DFT results

Q: What does r2SCAN give for IrRuCo in Imm2, No. 44?
A: The size of the spin moment per cobalt atom with spin-orbit interaction included is 1.64 μ_B, the size of the spin moment per ruthenium atom with spin-orbit interaction included is 0.12 μ_B and the net spin moment with SOC is 1.39 μB per formula unit.

Task: estimate the r2SCAN result for Ti<sub>4</sub>InN<sub>3</sub> in P6<sub>3</sub>/mmc, No. 194.
Answer: phonon energy ħω below which 50% of the resistivity ρ(77 K) arises 26 meV

Q: What does PBEsol give for AuHgCuLa in C2/m, No. 12 (SL with (m, n) = (2, 2))?
A: The density of states within about 0.4 eV of the Fermi energy is 0.561 states/eV per atom.

Q: What does HSE06 give for Ag2Ga2Te3Se in C2?
A: The computed direct band gap is 1.26 eV, the computed band-gap energy (incl. SOC) is 1.08 eV and the computed SOC-corrected minimum direct gap is 1.08 eV.

Task: estimate the r2SCAN result for Bi<sub>4</sub>Ni<sub>4</sub>ZrHf<sub>2</sub> in I-42m, No. 121.
Answer: ε<sub>s</sub> 24.3

Task: estimate the HSE06 result for ordered Cs<sub>0.5</sub>Rb<sub>1.5</sub>Cd<sub>2</sub>OS<sub>2</sub> in P1, No. 1.
Answer: computed lowest direct band-gap energy E<sub>dir</sub> 2.773 eV

Task: estimate the r2SCAN+SOC result for H<sub>10</sub>O<sub>8</sub>Se in P-42<sub>1</sub>c, No. 114.
Answer: valence-band spin-splitting energy 7 meV and conduction-electron spin splitting 0.00 meV

Q: What does r2SCAN give for FeNiS<sub>4</sub> in P2<sub>1</sub>/c, No. 14 (for T = 600 K)?
A: The κ<sub>lat</sub> is 8.2 W/m·K, the lattice thermal conductivity without isotope scattering is 8.4 W/m·K, the κ<sub>lat</sub> (grain size 100 nm) is 6.3 W/m·K, the thermal diffusivity of the lattice is 2.9 mm²/s, the constant-volume volumetric heat capacity ρc_v is 2.80 MJ/(m³ K) and the heat-capacity-weighted anharmonic linewidth-to-frequency ratio in percent is 1.3.

Q: What does HSE06 give for TcLiCsI<sub>6</sub> in P312, No. 149?
A: The computed direct band gap is 2.04 eV.

Q: What does HSE06 give for Pt<sub>2</sub>W in Immm, No. 71 (ε = -2.25% along [100], all other strain components zero) (remark: without LO-TO splitting)?
A: The maximum zone-center phonon frequency (no LO-TO splitting) is 197 1/cm.

Q: What does r2SCAN give for ZnPt<sub>3</sub>Sr<sub>2</sub>Si<sub>4</sub> in P-4m2, No. 115?
A: The shortest Pt–Si bond length is 2.45 Å, the shortest Zn–Si bond length is 2.53 Å and the shortest Sr–Si bond length is 3.24 Å.

Task: estimate the rev-vdW-DF2 result for ZrTe2 in R-3m.
Answer: C13 11.10 GPa, C33 35.80 GPa, C44 4.68 GPa and Poisson's ratio from the Hill-averaged bulk and shear moduli 0.294